* CaNiSi₃ (Cmmm): DFT-r2SCAN cell volume V (Z = 4) 333.0 Å³
* Co4HfZrSi4 (Cmmm): RPBE cell volume V 274.6 Å³, number of formula units Z 2
* titanium orthosilicate (C2): rigid-ion Morse (force field) cell volume V (Z = 4) 480.3 Å³
* Ba₂NiBiO₆ (I4/mmm): DFT-PBEsol cell volume V 269.6 Å³, number of atoms in the cell 20
* Ca₅Ni₂O₈ (Immm): DFT-r2SCAN cell volume V 386.7 Å³, number of formula units Z 2
* BYNO (Fm-3m): SevenNet-0 (machine-learned potential) cell volume V 628.5 Å³, number of formula units Z 4, volume per atom 15.71 Å³
* Hf3TiN4 (C2/m): PET-OMat-S (machine-learned potential) cell volume V 179.6 Å³, number of atoms in the cell 16
* Al₂Ga₂SSe₅ (P-3m1): BEEF-vdW cell volume V 233.5 Å³, number of atoms in the cell 10, volume per atom 23.35 Å³
* IrO3 (R-3c): DFT-r2SCAN cell volume V (hexagonal axes, 24 atoms) 255.4 Å³, volume per atom 10.64 Å³
* MgTi₂Rh₃ (P4/mmm): DFT-r2SCAN cell volume V 88.87 Å³, number of atoms in the cell 6
* mercuric oxide (C2/c): SevenNet-0+D3(BJ) (machine-learned potential) cell volume V 133.8 Å³, number of atoms in the cell 8
* alpha-germanium telluride (R3m): DFT-PBEsol cell volume V (hexagonal axes) 157.1 Å³, number of atoms in the cell 6
* TiPd4Al3 (R-3m): DFT-PBEsol cell volume V (hexagonal axes) 346.2 Å³, number of atoms in the cell 24
* Ti4Co9Be5 (P-3m1): DFT-r2SCAN cell volume V (Z = 1) 187.7 Å³, volume per atom 10.43 Å³
* Sc₂RuAl₃ (P6₃/mmc): r2SCAN+rVV10 cell volume V (12 atoms) 204.8 Å³, volume per atom 17.07 Å³
* IrCo4Ag (P3m1): HISS cell volume V (Z = 1) 82.03 Å³